Calculated properties

PdPtZn (Pnma, no. 62) / DFT (PBE) / magnetic moment per formula unit 0.00 μB
V3Re4Si (R-3m) / r2SCAN meta-GGA / magnetic moment per formula unit 0.00 μB
Be<sub>5</sub>Pd (F-43m, no. 216) / r2SCAN+rVV10 / magnetic moment per formula unit 0.00 μB
CCoRu<sub>2</sub>Y (P4/mmm, no. 123) / r2SCAN meta-GGA / magnetic moment per formula unit 0.00 μB
Y2FeCrO6 (P21/c) / r2SCAN+U / magnetic moment per formula unit 0.00 μB
Al<sub>3</sub>Cu<sub>9</sub>Ge (P-43m, no. 215) / r2SCAN meta-GGA / magnetic moment per formula unit 0.00 μB
SrLaMn3O7 (P21) / r2SCAN meta-GGA (remark: another spin order may be lower) / magnetic moment per formula unit 4.00 μB
EuGe<sub>2</sub>Na<sub>4</sub>Te<sub>6</sub> (C2, no. 5) / r2SCAN+rVV10 / magnetic moment per formula unit 0.00 μB
C8H8CuF6N4Sb (P-1) / r2SCAN+rVV10 / magnetic moment per formula unit 0.00 μB
Y2ThO4ClF (P-3m1) / r2SCAN meta-GGA / magnetic moment per formula unit 0.00 μB
K2TcOF4 (P4/mmm) / r2SCAN meta-GGA / magnetic moment per formula unit 0.00 μB
MoNi<sub>3</sub>Ti<sub>4</sub> (Pmma, no. 51) / r2SCAN meta-GGA / magnetic moment per formula unit 0.00 μB
Fe4IrGa5 (P4/mmm) / r2SCAN meta-GGA (remark: another spin order may be lower) / magnetic moment per formula unit 7.72 μB
ditungsten boride (W<sub>2</sub>B) (P3<sub>2</sub>21, no. 154) / r2SCAN meta-GGA / magnetic moment per formula unit 0.00 μB
MoNaO<sub>15</sub>V<sub>5</sub> (Cm, no. 8) / r2SCAN meta-GGA (remark: another spin order may be lower) / magnetic moment per formula unit 2.00 μB
CuInMg<sub>2</sub>Se<sub>4</sub> (Cm, no. 8) / r2SCAN+rVV10 / magnetic moment per formula unit 0.00 μB
InSr<sub>7</sub> (Cmcm, no. 63) / r2SCAN meta-GGA / magnetic moment per formula unit 1.69 μB
Co<sub>2</sub>O<sub>5</sub>Rb<sub>3</sub> (C2/m, no. 12) / r2SCAN+U / magnetic moment per formula unit 0.00 μB
AlCo<sub>2</sub>GaNi<sub>2</sub>Ti<sub>2</sub> (P-4m2, no. 115) / r2SCAN meta-GGA / magnetic moment per formula unit 4.0 μB
Ba2CuCr2F14 (C2/c) / r2SCAN+U (remark: the magnetic order is undecided) / magnetic moment per formula unit 3.00 μB
Ge<sub>2</sub>Os<sub>2</sub>Pu (I4/mmm, no. 139) / r2SCAN meta-GGA (remark: another spin order may be lower) / magnetic moment per formula unit 5.55 μB
BaO<sub>6</sub>Sr<sub>5</sub> (C2/m, no. 12) / r2SCAN+rVV10 / magnetic moment per formula unit 0.00 μB
copper(II) hexafluorozirconate (CuZrF<sub>6</sub>) (P2<sub>1</sub>/c, no. 14) / r2SCAN meta-GGA (remark: another spin order may be lower) / magnetic moment per formula unit 1.00 μB
FeOs<sub>5</sub>Zr<sub>3</sub> (R-3m, no. 166) / DFT (PBE) / magnetic moment per formula unit 0.00 μB